formula & space group & system & theory & remark & result \\
\hline
FeTe2 & Pa-3 & (100) surface, ending in Te over Fe & r²SCAN & - & surface energy 0.31 J/m2 \\
MoNi$_{2}$(0 0 1) surface & I4/mmm, tetragonal & d$_{slab}$ = 21.5 Å & LDA & doubtful: it includes the strain energy of another functional's geometry & surface energy 2.64 J/m2 \\
C$_{6}$H$_{16}$F$_{4}$N$_{2}$Si & P2$_{1}$, monoclinic & - & r²SCAN+rVV10 & - & computed smallest direct band-gap energy E$_{g}$,dir 7.29 eV \\
thallium(I) hexafluorosilicate (Tl$_{2}$SiF$_{6}$) & Fm$\bar{3}$m, cubic & - & r²SCAN & - & largest phonon frequency in the Brillouin zone 765 cm-1; highest LO phonon frequency at Γ 765 cm-1; centroid of the phonon DOS 289 cm-1; Debye temperature from the mean phonon frequency 554 K; largest phonon DOS gap 156 cm-1; zero-point vibrational energy (ZPVE) 53.7 meV per atom \\